First-principles data

crystal, symmetry, case, functional, remark, formation enthalpy [eV/atom]
L12 Rh3Ti, -, -, PBE+D3, -, -0.6
ZnGaON, Pmc21, -, DFT (r2SCAN), -, -1.1
MgLa2S3, P-3m1, -, DFT (r2SCAN), -, -2.1
Al2SbAs, Cmmm, 3 + 3 superlattice, PBEsol+D3(BJ), -, -0.1
Cu8SrP4, I4/m, -, DFT (r2SCAN), -, -0.3
Ta4Nb2MoW5, I4mm, -, DFT (LDA), doubtful: it includes the strain energy of another functional's geometry, -0.1
Zn3Al2Te6, C2, -, r2SCAN+rVV10, -, -0.5
ZnBaAs, C2/m, -, r2SCAN+rVV10, -, -0.9
Hf3Cu4Si4, Immm, -, DFT (r2SCAN), -, -0.5
GaIn4P3Sb2, Imm2, -, PET-OMat-S (machine-learned potential), -, -0.2
Rb2FrSb, Fm-3m, -, r2SCAN+rVV10, -, -0.5
Al3NiSc, P21/m, -, DFT (r2SCAN), -, -0.6
ZnBaSb2, P4/nmm, -, MS-B86bl, doubtful: it includes the strain energy of another functional's geometry, -0.6
InVIr2, P4/mmm, -, DFT (r2SCAN), -, -0.4
V2SiO6, P1, -, r2SCAN+U, -, -2.6
Ca2Pd4ZnSi3, P-4m2, -, DFT (r2SCAN), -, -0.8
ZrTeSe, P21/m, -, hybrid DFT (HSE06), -, -1.3
PtRh2Lu3, P4/mmm, -, DFT (r2SCAN), -, -1.1
TiHf3CN3, P4/mmm, -, DFT-PBEsol, -, -1.7
In2Zn2S5, R3m, -, r2SCAN+rVV10, -, -0.8
Bi2Ge2S5, P-3m1, -, r2SCAN+rVV10, -, -0.3
ErDySe2Br2, Pmm2, -, r2SCAN+rVV10, -, -2.2
Hg4Mg2CeLa, R-3m, -, DFT (r2SCAN), -, -0.5
Ga2PSb, I-42d, -, PET-MAD-S 1.6 (machine-learned potential), -, -0.3
Ga3PdLa3Ge2, P-62m, -, MS0, doubtful: it includes the strain energy of another functional's geometry, -0.8
Ni2BaSiO6, P21/m, -, r2SCAN+U, -, -2.1
Lu2Te3, P21/m, -, DFT (r2SCAN), -, -1.5
Rb2PO3, C2/m, -, DFT (r2SCAN), -, -2.3
TlBr2, Pnna, -, r2SCAN+rVV10, -, -0.7
In3Ru6TaZr2, Cmmm, -, r2SCAN+SOC, -, -0.4
SnPb4Se2Te3, I4mm, -, r2SCAN+rVV10, -, -0.5
SnScLa2O, P4/mmm, -, DFT (r2SCAN), -, -1.6